Calculated properties

| Crystal | Symmetry | Functional | Remark | Result |
|---|---|---|---|---|
| Fe₃Co₂Ni | P4/mmm, #123 | PW91 | - | total spin moment 12.50 μB per formula unit |
| Rb₂LiAlH₆ | P3̄m1, #164 | r2SCANh | - | magnetic moment 0.00 μB/formula unit |
| K₂NpI₄Cl₂ | C2/m, #12 | r2SCAN+rVV10 | - | magnetic moment 0.00 μB per formula unit |
| half-Heusler TmNiBi | - | WC | doubtful: the run may have ended in a false, metastable or unconverged electronic or spin state; other calculations of this phase find no net moment | magnetic moment 1.67 μB/formula unit |
| Zn₈Te₇S | F4̄3m, #216 | hybrid DFT (HSE06) | - | total magnetic moment 0.00 μB/formula unit |
| LiMnMoO₄F | C2/c, #15 | DFT (r2SCAN) | - | total spin moment 0.00 μB per formula unit |
| sodium superoxide | Immm, #71 | r2SCAN+rVV10 | the magnetic order is undecided | total spin moment per formula unit 1.00 μB |
| LiLa3Bi5 | P63/mcm | DFT-LDA | - | magnetic moment per formula unit 0.00 μB |
| BeTe | P42/mnm | r2SCAN+rVV10 | - | magnetic moment 0.00 μB per formula unit |
| Sr₁₆PbSn₇O₃₂ | P2/m, #10 | r2SCANh | - | net moment per formula unit 0.00 μB |
| CaLaV₂O₆ | P2₁, #4 | DFT (r2SCAN) | - | magnetic moment 0.25 μB per formula unit |
| Nd₂BiO₂ | I4/mmm, #139 | DFT (PBEsol) | other calculations of this phase find no net moment | net moment 6.14 μB/formula unit |